{"compound": "GaAu3Mg2", "space_group": "P-3m1", "method": "DFT-r2SCAN", "Au–Ga nearest-neighbor distance [angstrom]": 2.79, "Mg–Au nearest-neighbor distance [angstrom]": 2.79}
{"compound": "Fr4O5At", "space_group": "I4", "method": "r²SCAN+rVV10", "O–At nearest-neighbor distance [angstrom]": 1.95, "Fr–O nearest-neighbor distance [angstrom]": 3.00}
{"compound": "YMnFeP2", "space_group": "I-4m2", "method": "DFT-r2SCAN", "Fe–P nearest-neighbor distance [angstrom]": 2.29, "Mn–P nearest-neighbor distance [angstrom]": 2.29, "Y–P nearest-neighbor distance [angstrom]": 3.00}
{"compound": "Au5AgSc4", "space_group": "P4/mmm", "method": "DFT-r2SCAN", "Sc–Au nearest-neighbor distance [angstrom]": 2.85, "Ag–Au nearest-neighbor distance [angstrom]": 2.88}